Computed values

| formula | space group | functional | result |
|---|---|---|---|
| CePt intermetallic | Cmcm | PBE | unit cell volume 189.6 Å³; number of atoms in the cell 8 |
| AuCu3-type In3Y | - | PBEsol | unit cell volume 95.21 Å³; number of atoms in the cell 4 |
| Al5BN3P3 | Cm | LDA | unit cell volume 324.1 Å³; number of formula units Z 2; volume per atom 13.50 Å³ |
| SnZn4Se5 (tin zinc selenide) | I-4m2 | PET-MAD-S 1.6 (machine-learned potential) | unit cell volume 504.3 Å³; number of atoms in the cell 20; volume per atom 25.21 Å³ |
| Cr3C2 (chromium carbide) | Pnma | PBEsol | unit cell volume (Z = 4) 170.2 Å³; volume per atom 8.510 Å³ |
| CoFe3O6 (cobalt iron oxide) | R3 | PBE | unit cell volume (hexagonal axes) 291.3 Å³; number of atoms in the cell 30 |
| HfTi3C4 (hafnium titanium carbide) | Pm-3m | PET-OMat-S (machine-learned potential) | volume of the conventional unit cell (8 atoms) 86.98 Å³ |
| SrSnSe2 (strontium tin selenide) | P4/mmm | MS0 | volume of the unit cell 117.4 Å³; number of formula units Z 1 |